| compound | space group | functional | wavelength of the reflectance dip [nm] | R_min at the reflectivity dip [%] |
|---|---|---|---|---|
| Ba2Cu4SnSb3 | P-4m2 | r²SCAN | 650 | 36 |
| Y4SbS2 | Cmcm | r²SCAN | 420 | 28 |
| TlInBi | P-6m2, #187 | r²SCAN+rVV10 | 610 | 63 |
| Ru2HfIn | Fm-3m, #225 | r²SCAN | 490 | 34 |
| BiCoS2 | R-3m, #166 | r²SCAN | 550 | 48 |
| SrCuSn3 | I4mm, #107 | r²SCAN | 690 | 58 |
| SrAuGa2Al | Imm2, #44 | r²SCAN | 440 | 52 |
| Ba4Nb4O11 | P4/mmm, #123 | r²SCAN | 490 | 12 |
| Ca4Zn3Ga | R-3m | r²SCAN | 580 | 52 |
| Y5NiRh4 | P4/mmm, #123 | r²SCAN | 500 | 34 |
| Y2CuGa3 | Fmmm, #69 | r²SCAN | 510 | 37 |
| Ac2Ir5B4 | Fmmm, #69 | r²SCAN | 740 | 48 |
| La2Rh3ZnSn4 | P-4m2, #115 | r²SCAN | 410 | 36 |
| LaNiP | P63/mmc, #194 | r²SCAN | 700 | 35 |
| La6IrZn5 | Cmmm, #65 | r²SCAN | 700 | 57 |
| YMg2Pt9 | P4/mmm, #123 | r²SCAN | 620 | 54 |
| Ti4RuS8 | C2/m | r²SCAN | 650 | 34 |
| SrPdCuSb2 | P4/nmm, #129 | r²SCAN | 550 | 25 |
| BaNi2Bi2 | I4/mmm, #139 | r²SCAN | 480 | 32 |
| La2Rh | Cmcm, #63 | r²SCAN | 400 | 48 |
| YNiAl2 | Cmmm | r²SCAN | 410 | 36 |
| Sc5Ru4Hg | P4/mmm | r²SCAN | 660 | 40 |
| Hf3WAl8 | R3m | r²SCAN | 720 | 52 |
| Co3PtSe8 | C2/m, #12 | r²SCAN+rVV10 | 650 | 45 |
| Mg3ZnAl12 | P4/mmm | r²SCAN | 720 | 77 |
| Y2Pt9Sb | P4/mmm | r²SCAN | 660 | 51 |
| LaYAlSi | Amm2, #38 | r²SCAN | 550 | 44 |
| HfRhAuZn | I-4m2, #119 | r²SCAN | 420 | 46 |
| Pr2Zn17 | R-3m, #166 | r²SCAN | 650 | 59 |
| Ag4ZnAl7 | P-3m1 | r²SCAN | 450 | 73 |
| Hf2Rh4Pd2B | I4/mmm, #139 | r²SCAN | 540 | 52 |
| Ba3PtIn3Sn2 | P-62m, #189 | r²SCAN | 520 | 49 |